Computed values

r2SCAN+rVV10 shifted to the HSE06 gap run on C28H46Ni (No. 2) finished: refractive index at long wavelengths = 1.67, electronic permittivity = 2.79, refractive index at 589 nm = 1.70, birefringence at long wavelengths = 0.019, birefringence at 589 nm = 0.031, Abbe number = 33